compound; symmetry; theory; onset of direct absorption at 1 per μm [eV]; calculated onset above band gap [eV]; onset of direct absorption at 10 per μm [eV]; direct absorption at 589 nm [per μm]; efficiency of an ideal solar cell 0.5 μm thick by direct absorption [%]
NaAgPb2Cl6; R3; r2SCAN shifted to the HSE06 gap + SOC; 3.72; 0.04; 4.27; 0.00; 0.4
NaNO; P21/c; r2SCAN shifted to the HSE06 gap; 5.00; 0.11; 5.06; 0.00; 0.0
MgScGaS4; Pnma; r2SCAN shifted to the HSE06 gap; 3.14; 0.27; 3.74; 0.00; 3.3
ThTiO4; I41/amd; r2SCAN shifted to the HSE06 gap; 5.86; 0.36; 6.14; 0.00; 0.0
Mg2FeSbO6; P21/m; r2SCAN+U shifted to the HSE06 gap; 3.82; 0.01; 3.97; 0.00; 0.2
MoPO4; Cmcm; r2SCAN+U shifted to the HSE06 gap; 4.05; 0.42; 5.13; 0.00; 0.0
lanthanum yttriate (LaYO3); Ibca; r2SCAN shifted to the HSE06 gap; 5.41; 0.19; 5.96; 0.00; 0.0
SrSnF4; P4/mmm; r2SCAN shifted to the HSE06 gap; 5.41; 1.26; 5.50; 0.00; 0.0
Rb2SnO3; Cmcm; r2SCAN shifted to the HSE06 gap; 4.17; 0.23; 4.97; 0.00; 0.0
sodium trihydrogen selenite (NaH3Se2O6); P21/c; r2SCAN shifted to the HSE06 gap; 5.96; 0.16; 6.10; 0.00; 0.0
CdSiTeO6; P-31c; r2SCAN shifted to the HSE06 gap; 4.79; 0.41; 5.69; 0.00; 0.0
Ba3TeO4Cl2; Amm2; r2SCAN shifted to the HSE06 gap; 5.17; 0.46; 5.36; 0.00; 0.0